Simulation summary

DFT (r2SCAN) predicts that amorphous Zr66.7Co16.6Fe16.6 (remark: a learned potential made the glass; this method failed its lab check) has a vibrational thermal conductivity κ_vib (300 K) of 0.65 W/(m K).